Computed values

compound, functional, remark, electron Schottky barrier [eV], hole Schottky barrier [eV]
cubic ZrRu(100) contact to rhombohedral LiCoO₂(101̄4), r²SCAN+rVV10 with HSE06 band edges, this method failed a lab check: a barrier's change between two metals on one substrate, 1.49, 2.76